Q: What does r2SCAN give for La3Rh4Ge4 (lanthanum rhodium germanide) in Immm?
A: The color coordinate L* is 72, the color coordinate a* is 2, the b* coordinate in CIELAB colour space is -3 and the chroma (C*_ab) is 3.

Q: What does Boltzmann equation in the hybrid HSE06 give for ZnMn2WN4 in P-42m (temperature: 300)?
A: The HSE06 mean relative line width of the phonon modes at 300 K from the Peierls-Boltzmann equation is 0.65 % and the relative coherence contribution to the lattice thermal conductivity at 300 K (BTE, HSE06) is 0.31 %.

Task: estimate the PBEsol result for intermetallic CaCdSn in P6_3mc.
Answer: frequency of the lowest Γ-point optical mode (negative values denote imaginary frequencies) 71.33 cm-1

Task: estimate the r2SCAN result for YSc4O (yttrium scandium oxide) in Cmcm.
Answer: absorption cross section per particle volume (C_abs/V) for a small sphere immersed in water, 400 to 700 nm 23 μm²/μm³ and absorption cross section per particle volume (C_abs/V) for a small sphere immersed in water, 700 to 1350 nm 7.4 μm²/μm³

Q: What does HSE06 give for LaCu3Se3 (lanthanum copper selenide) in P-31m?
A: The theoretical minimum direct energy gap is 2.13 eV, the theoretical fundamental gap including spin–orbit effects is 1.90 eV, the calculated density is 6.24 g/cm3 and the energy relative to competing phases is -8 meV per atom.

Q: What does r2SCAN give for Mn4CoAl5 in P4/mmm?
A: The electronic density of states near the Fermi level (within about 0.2 eV) is 0.457 states/eV per atom, the spin polarization around the Fermi energy is -35.25 % and the max. atomic spin moment m_s is 2.834 μ_B.

Q: What does HSE06 give for Cl2NiOPt in C2/c?
A: The theoretical band-gap energy is 2.58 eV.

Task: estimate the HSE06 result for Ag2Se2SnTe in Cmc2_1 (at 1.5 GPa).
Answer: volume per atom 29.0 A^3/atom

Task: estimate the r2SCAN result for intermetallic Lu2Cu2Ag in P4/mbm.
Answer: ΔH_f -0.26 eV per atom

Q: What does r2SCAN give for V3CP in Cmcm?
A: The resistivity at 300 K with current parallel to a is 57 μΩ cm, the resistivity ρ_b at T = 300 K is 93 μΩ cm and the c-axis resistivity at 300 K is 35 μΩ cm.

Task: estimate the r2SCAN result for a (110)-oriented surface of O5SiZn2 in Imm2 (terminated by a half layer of O, with ZnO beneath, from the bulk band edges).
Answer: valence band maximum below the vacuum level 7.14 eV

Q: What does AM05 give for SrNiCuGe (strontium nickel copper germanide) in P6_3mc (remark: doubtful: it includes the strain energy of another functional's geometry)?
A: The ΔH_f is -0.31 eV per atom.